Simulation summary

According to HSE06 hybrid DFT, Ca6ThTe8 (Fm-3m) has a computed band gap of 2.12 eV.

According to HSE06 hybrid DFT, BaEuSn (Pnma) has a computed band gap of 0.28 eV.

According to PBE0, zinc blende ZnS (F-43m) has a computed band gap of 3.96 eV. In the lab, it shows a band gap of 3.6 eV (sphalerite).

At the MS-PBEl level, Mg2NiAl (P63/mmc) ([1-100] axis strained uniaxially by +1.5%) shows a computed band gap of 0.00 eV.

According to HSE06 hybrid DFT, CuPt3O8 (R-3m) has a computed band gap of 0.00 eV.

At the HSE06 hybrid DFT level, In3UI2Br6 (C2/m) shows a computed band gap of 0.53 eV.

According to HSE06 hybrid DFT, a (001)-oriented Ti3Zn2N surface (P4132) (film 5.1 angstroms in thickness) has a computed band gap of 0.00 eV.

At the HSE06 hybrid DFT level, Li2GeVO5 (P4/nmm) shows a computed band gap of 3.74 eV.

According to DFT-LDA, Ti3Os (Immm) has a computed band gap of 0.00 eV.

According to GW (G0W0 from HSE06), chalcopyrite magnesium silicon nitride (I-42d) (at a pressure of 10 GPa) has a computed band gap of 5.37 eV. When MgSiN2 (Pna21) at ambient pressure is measured, the band gap is 5.6 eV (X-ray emission and absorption).

At the HSE06 hybrid DFT level, a (110)-oriented La2IrPd surface (Fm-3m) (film 7.6 angstroms in thickness) shows a computed band gap of 0.00 eV.

According to HISS, C18H12N2S2 (P-1) has a computed band gap of 1.04 eV.

According to HSE06 hybrid DFT, ZnSiN2 (P3m1) (at 9 GPa) has a computed band gap of 2.32 eV.

According to HSEsol, V6Nb (R-3) (remark: doubtful: it relaxed to a cell whose proportions differ from the given one's by over 8%) has a computed band gap of 0.00 eV.

At the HSE06 hybrid DFT level, ThCuAsSe (P3m1) shows a computed band gap of 1.58 eV.

According to evGW0@PBEsol, ZrSn2O6 (P-31m) has a computed band gap of 5.05 eV.

According to HSE06 hybrid DFT, Rb2InGaAs2O (Cm) (at a pressure of 1 GPa) has a computed band gap of 1.75 eV.

At the HSE06 hybrid DFT level, AcSF (P4/nmm) shows a computed band gap of 2.92 eV.

According to AM05, Ta4W (R-3m) ([11-20] axis strained uniaxially by -4.5%) has a computed band gap of 0.00 eV.

According to HSE06 hybrid DFT, LiInTe2 (lithium indium telluride) (R-3m) has a computed band gap of 0.22 eV. Measurements on LiInTe2 (tetragonal, I-42d) find a band gap of 1.5 eV (direct).

At the r²SCAN+rVV10 level, Si2CN4 (Aea2) (-2.4% uniaxial strain along [100]) shows a computed band gap of 4.89 eV.

At the WC level, La4SeO3 (Pm-3m) shows a computed band gap of 0.00 eV.

According to DFT (PBEsol), HfTi2PdNi3P4 (Pm) (+2% (001) biaxial strain) has a computed band gap of 0.00 eV.

According to HSE06 hybrid DFT, Cs2LiInCl6 (R-3m) has a computed band gap of 4.83 eV.

According to r²SCAN+rVV10, RbTlHg2Br6 (C2/c) has a computed band gap of 2.58 eV.

At the MS2 level, KLuO2 (P63/mmc) shows a computed band gap of 3.83 eV.

At the MS2 level, Sr6SnGeNF (F-43m) (remark: doubtful: the gap is so narrow that the bands may be crossed or inverted) shows a computed band gap of 0.14 eV.

According to HSE06 hybrid DFT, Pb3O4 (red lead) (Pbam) (at a pressure of 6 GPa) has a computed band gap of 1.76 eV. As measured, Pb3O4 (red lead, P42/mbc) at ambient pressure has a band gap of 2.25 eV.

According to r²SCAN+U, Mn3(PO4)2 (P21/c) has a computed band gap of 3.54 eV.

According to HSE06 hybrid DFT, CrAm2SbO7 (Imma) has a computed band gap of 2.38 eV.

According to HSE06 hybrid DFT, CaMg2Se3 (Immm) has a computed band gap of 3.12 eV.

At the HSE06 hybrid DFT level, AgBiGeTe3 (P21/m) shows a computed band gap of 0.17 eV.